Calculated properties

| Formula | Symmetry | Functional | Result |
|---|---|---|---|
| Cd2Hg4Se3S3 | P1 | PET-MAD-S 1.6 (machine-learned potential) | unit cell volume (Z = 1) 331.3 Å³; volume per atom 27.61 Å³ |
| Hf2Zr2S3Se5 | P3m1 | LDA | unit cell volume 273.3 Å³; number of atoms in the cell 12; volume per atom 22.77 Å³ |
| C₁₇H₂₂B₁₀ | P-1, no. 2 | r2SCAN+D3(BJ)-ATM | unit cell volume 898.6 Å³; number of atoms in the cell 98 |
| Ir₂Hg₅ | C2/m, no. 12 | HISS | unit cell volume 308.7 Å³; number of atoms in the cell 14 |
| BaMgAl | I4/mmm, no. 139 | r²SCAN | unit cell volume (Z = 4) 384.5 Å³ |
| ZnS | P3m1, no. 156 | LDA | unit cell volume 299.3 Å³; number of atoms in the cell 16 |
| CaGaAsO | P6₃mc, no. 186 | r²SCAN | unit cell volume 150.9 Å³; number of atoms in the cell 8 |
| CsSrP | P4/nmm | r2SCAN+D4 | unit cell volume (6 atoms) 232.8 Å³ |
| Ti3PdZn2 | Pmmm | r²SCAN | unit cell volume 92.34 Å³; number of atoms in the cell 6 |
| NbS₂ | P-3m1, no. 164 | GFN1-xTB (tight binding) | unit cell volume 46.02 Å³; number of formula units Z 1 |
| ZnSe2 | Fm-3m | SevenNet-l3i5 (machine-learned potential) | unit cell volume 250.3 Å³; number of atoms in the cell 12 |
| MgGaInSe₂Te₂ | C2, no. 5 | r²SCAN | unit cell volume (Z = 2) 429.0 Å³ |
| t-ZrO₂ | - | r²SCAN | unit cell volume 67.80 Å³; number of atoms in the cell 6 |
| Cu₂HgSiS₄ | I-42m, no. 121 | HSE | unit cell volume 312.1 Å³; number of formula units Z 2 |
| In₂Rh | I4/mcm, no. 140 | r²SCAN | unit cell volume (Z = 4) 242.6 Å³ |
| Ta₅WC₆ | Cmmm, no. 65 | WC | unit cell volume 261.2 Å³; number of formula units Z 2; volume per atom 10.88 Å³ |